Computed values

Compound  Symmetry  Theory  Bulk modulus [GPa]
BiS4Ta  P2/m  r2SCAN+D3(BJ)  36